Computed values

crystal; space group; method; highest zone-centre vibration of the computed cell [cm⁻¹]
Ru2CuAl3; P2/m; MACE-MPA-0 (machine-learned potential); 374.3
Zr3TiS8; R-3m; PBEsol; 339.8